{"formula": "Li8LuO6", "sg": "R-3, No. 148", "xc": "DFT-r2SCAN", "unit cell volume (hexagonal axes) [Å³]": 409.9, "number of formula units Z": 3}
{"formula": "Ba2Zn2Sb2O", "sg": "P63/mmc, No. 194", "xc": "DFT-r2SCAN", "cell volume V (Z = 2) [Å³]": 371.1}
{"formula": "GaAlN2", "sg": "P3m1", "xc": "DFT-r2SCAN", "cell volume V [Å³]": 43.60, "number of formula units Z": 1}
{"formula": "PbZnS2", "sg": "P3m1, No. 156", "xc": "rev-vdW-DF2", "cell volume V [Å³]": 104.1, "number of formula units Z": 1}
{"formula": "Mo2Be10C7", "sg": "P-3m1, No. 164", "xc": "DFT-r2SCAN", "unit-cell volume (19 atoms) [Å³]": 141.0}
{"formula": "CuSn", "sg": "P4/mmm, No. 123", "xc": "PET-MAD-S 1.6 (machine-learned potential)", "volume of the unit cell (2 atoms) [Å³]": 36.77, "volume per atom [Å³]": 18.38}
{"formula": "In3S4", "sg": "Fd-3m, No. 227", "xc": "rMS-RPBEl", "unit cell volume (Z = 8) [Å³]": 1394, "volume per atom [Å³]": 24.89}
{"formula": "NaBiSeTe", "sg": "R3m, No. 160", "xc": "HSEsol", "cell volume V (hexagonal axes, 12 atoms) [Å³]": 346.9}
{"formula": "Mg2Al", "sg": "C2/c", "xc": "EAM (force field)", "unit cell volume (12 atoms) [Å³]": 254.4}
{"formula": "K2ThSnSeS3", "sg": "Pm, No. 6", "xc": "DFT-r2SCAN", "unit-cell volume (8 atoms) [Å³]": 232.0}
{"formula": "Nb2NiPd", "sg": "P4/mmm, No. 123", "xc": "DFT-r2SCAN", "volume of the unit cell [Å³]": 60.40, "number of formula units Z": 1}
{"formula": "Cr8Ru", "sg": "I4/mmm, No. 139", "xc": "DFT-PBEsol", "unit cell volume (Z = 2) [Å³]": 206.8}
{"formula": "Pt10PdAu", "sg": "C2/m", "xc": "PET-OMat-S (machine-learned potential)", "unit cell volume [Å³]": 377.7, "number of atoms in the cell": 24}
{"formula": "SrCu2GeSe4", "sg": "Ama2, No. 40", "xc": "DFT-r2SCAN", "unit cell volume [Å³]": 764.8, "number of atoms in the cell": 32, "volume per atom [Å³]": 23.90}
{"formula": "CdZnTe2", "sg": "P-4m2", "xc": "PET-OMAD-S (machine-learned potential)", "volume of the unit cell [Å³]": 124.1, "number of formula units Z": 1}
{"formula": "Sr2AuCoSi2", "sg": "P-4m2, No. 115", "xc": "DFT-PBEsol", "remark": "not the ground state", "conventional cell volume (Z = 1) [Å³]": 135.4}
{"formula": "BaMgN4", "sg": "C2, No. 5", "xc": "PET-OMat-S (machine-learned potential)", "cell volume (Z = 2) [Å³]": 190.0, "volume per atom [Å³]": 15.84}
{"formula": "NaLiCu2Te2", "sg": "P-3m1, No. 164", "xc": "DFT-PBE", "volume of the unit cell [Å³]": 129.0, "number of formula units Z": 1, "volume per atom [Å³]": 21.50}
{"formula": "CaAu4In2", "sg": "I4/mmm, No. 139", "xc": "DFT-HSE06", "cell volume V (14 atoms) [Å³]": 291.8, "volume per atom [Å³]": 20.84}
{"formula": "SrHOI", "sg": "P63mc, No. 186", "xc": "DFT-PBEsol", "conventional cell volume [Å³]": 175.0, "number of atoms in the cell": 8}
{"formula": "Ca2HgNSb", "sg": "P4/mmm, No. 123", "xc": "rVV10", "volume of the conventional unit cell [Å³]": 112.5, "number of formula units Z": 1, "volume per atom [Å³]": 22.50}
{"formula": "In8Te2Se5S", "sg": "P3m1, No. 156", "xc": "PET-MAD-S 1.6+D3(BJ) (machine-learned potential)", "cell volume [Å³]": 487.0, "number of formula units Z": 1}
{"formula": "BaB4O7", "sg": "P21212", "xc": "DFT-r2SCAN", "volume of the conventional unit cell [Å³]": 212.6, "number of atoms in the cell": 24}
{"formula": "As", "sg": "P-3m1, No. 164", "xc": "rVV10", "conventional cell volume [Å³]": 52.06, "number of atoms in the cell": 2}
{"formula": "LaFBr2", "sg": "P63/mmc", "xc": "r2SCAN+rVV10", "cell volume [Å³]": 213.7, "number of atoms in the cell": 8}
{"formula": "MgAl2S4", "sg": "Fd-3m, No. 227", "xc": "DFT-r2SCAN", "conventional cell volume [Å³]": 1056, "number of formula units Z": 8}
{"formula": "grattarolaite (Fe3O3(PO4))", "sg": "R3m, No. 160", "xc": "DFT-PBE", "volume of the unit cell (hexagonal axes, Z = 3) [Å³]": 389.4}
{"formula": "Fe6RhIr3", "sg": "P21/m, No. 11", "xc": "DFT-r2SCAN", "conventional cell volume (Z = 2) [Å³]": 264.6, "volume per atom [Å³]": 13.23}
{"formula": "YGaO3", "sg": "R32, No. 155", "xc": "DFT (LDA)", "cell volume (hexagonal axes) [Å³]": 351.3, "number of atoms in the cell": 30}
{"formula": "Al4GeSe3", "sg": "P-3m1, No. 164", "xc": "DFT-r2SCAN", "unit cell volume [Å³]": 405.6, "number of atoms in the cell": 16}
{"formula": "Al2Cu", "sg": "P4/mmm, No. 123", "xc": "EAM (force field)", "unit cell volume [Å³]": 51.77, "number of formula units Z": 1, "volume per atom [Å³]": 17.26}
{"formula": "W3Ti2Si2C7", "sg": "R3m, No. 160", "xc": "PET-OMAD-S (machine-learned potential)", "cell volume (hexagonal axes, Z = 3) [Å³]": 506.8}